First-principles data

Calculations on MgMnGe [P4/nmm] with r²SCAN, by a search for non-collinear orders yield a M_tot (noncollinear) of 1.74 μB per formula unit.